With r²SCAN, we obtain for RhPBr2 in P3m1 an E_g (r2SCAN, no SOC) of 1.29 eV.
Calculations on CoV2O10P2 in P2_1/c with r²SCAN+U yield an rms displacement of P along the a axis at 298 K of 0.061 angstrom, an rms displacement of P along the b axis at 298 K of 0.060 angstrom, a root mean square atomic displacement (P, ∥ c, 298 K) of 0.068 angstrom, an rms displacement of O along the a axis at 298 K of 0.091 angstrom, an rms displacement of O along the b axis at 298 K of 0.084 angstrom and a root mean square atomic displacement (O, ∥ c, 298 K) of 0.092 angstrom.